Task: estimate the hybrid DFT (HSE06) result for SiO2 (Pnma, #62).
Answer: unit cell volume (Z = 4) 100.6 Å³

Task: estimate the DFT-PBEsol result for PtCoNi6 (Pmm2).
Answer: unit cell volume 88.57 Å³ and number of atoms in the cell 8

Q: What does r2SCAN+rVV10 give for In2P2S6 (R3)?
A: The unit cell volume (hexagonal axes, Z = 3) is 726.6 Å³.

Task: estimate the hybrid DFT (HSE06) result for LaCu2Pt3 (Cmmm).
Answer: unit cell volume (Z = 2) 210.0 Å³ and volume per atom 17.50 Å³

Task: estimate the DFT (r2SCAN) result for Bi2YLi3 (P-3m1, #164).
Answer: unit cell volume (6 atoms) 136.1 Å³ and volume per atom 22.69 Å³

Task: estimate the PET-MAD-S 1.6 (machine-learned potential) result for SnGe7 (R3, #146).
Answer: unit cell volume (hexagonal axes) 538.2 Å³ and number of formula units Z 3

Task: estimate the r2SCAN+U result for CaCo3As8O16 (P-4b2).
Answer: unit cell volume 832.2 Å³ and number of atoms in the cell 56

Q: What does hybrid DFT (HSE06) give for ZrPdAg (P4/nmm)?
A: The unit cell volume (6 atoms) is 110.1 Å³.

Task: estimate the PET-OMAD-S (machine-learned potential) result for antiperovskite Ca3NBi (Pm-3m, #221).
Answer: unit cell volume (Z = 1) 113.6 Å³ and volume per atom 22.73 Å³

Task: estimate the DFT-PBEsol result for SrIrNiZn (R3m).
Answer: unit cell volume (hexagonal axes, 12 atoms) 237.3 Å³ and volume per atom 19.77 Å³

Q: What does r2SCAN+rVV10 give for Al2PbB2O7 (R32, #155)?
A: The unit cell volume (hexagonal axes) is 502.9 Å³ and the number of atoms in the cell is 36.

Q: What does WC give for CdZn3Ca3 (Imm2, #44)?
A: The unit cell volume (14 atoms) is 334.8 Å³ and the volume per atom is 23.92 Å³.

Task: estimate the r2SCAN+U result for O'3-NaNiO2 (C2/m).
Answer: unit cell volume 78.64 Å³ and number of atoms in the cell 8

Q: What does DFT (r2SCAN) give for HgCu2SiS4 (I-42m, #121)?
A: The unit cell volume is 307.3 Å³ and the number of atoms in the cell is 16.

Q: What does DFT (LDA) give for PdNb3 (Pm-3n, #223)?
A: The unit cell volume is 131.6 Å³, the number of formula units Z is 2 and the volume per atom is 16.44 Å³.

Q: What does DFT (r2SCAN) give for Co5Ca2B4 (Fmmm, #69)?
A: The unit cell volume (44 atoms) is 492.8 Å³.

Task: estimate the HSEsol+SOC result for In2Al2SbAs3 (Cm).
Answer: unit cell volume 421.7 Å³ and number of formula units Z 2

Task: estimate the HSE06+D3 result for C12H10I2CdN2O4 (P-1, #2).
Answer: unit cell volume 400.8 Å³ and number of atoms in the cell 31

Task: estimate the PET-OMat-S (machine-learned potential) result for InCu8 (I4/mmm, #139).
Answer: unit cell volume (Z = 2) 232.2 Å³ and volume per atom 12.90 Å³

Task: estimate the DFT (r2SCAN) result for LuB3O6 (Pca21, #29).
Answer: unit cell volume 334.0 Å³ and number of atoms in the cell 40

Q: What does hybrid DFT (HSE06) give for Pd4W (R-3m, #166)?
A: The unit cell volume (hexagonal axes, Z = 3) is 224.7 Å³.

Q: What does OFR2 give for CeCs2Cl6 (P-3m1, #164)?
A: The unit cell volume (9 atoms) is 280.9 Å³ and the volume per atom is 31.21 Å³.

Q: What does optB88-vdW give for ZrHfSr2O6 (C2/m, #12)?
A: The unit cell volume (20 atoms) is 280.2 Å³.

Q: What does DFT (r2SCAN) give for Ag2XeF6 (Cmce, #64)?
A: The unit cell volume is 595.1 Å³ and the number of atoms in the cell is 36.

Task: estimate the DFT-PBEsol result for Cu4ScCa3 (P4/mmm, #123).
Answer: unit cell volume (8 atoms) 160.5 Å³ and volume per atom 20.07 Å³

Q: What does hybrid DFT (HSE06) give for AlW8B3 (P422, #89)?
A: The unit cell volume is 154.7 Å³ and the number of formula units Z is 1.

Task: estimate the r2SCAN+rVV10 result for TlRbSe2 (I4/mcm, #140).
Answer: unit cell volume (16 atoms) 487.8 Å³

Q: What does DFT (r2SCAN) give for CuIr3La6 (P21/m, #11)?
A: The unit cell volume (Z = 2) is 594.0 Å³.

Task: estimate the DFT (r2SCAN) result for IrNaSe2 (R-3m, #166).
Answer: unit cell volume (hexagonal axes) 246.0 Å³ and number of atoms in the cell 12

Q: What does DFT-PBEsol give for Ti2Ag (I4/mmm)?
A: The unit cell volume (Z = 2) is 99.54 Å³ and the volume per atom is 16.59 Å³.

Q: What does r2SCAN+rVV10 give for TlTeF5 (Pnma)?
A: The unit cell volume is 466.5 Å³ and the number of formula units Z is 4.

Task: estimate the DFT (r2SCAN) result for SnGd2CaC (P4/mmm, #123).
Answer: unit cell volume (5 atoms) 121.5 Å³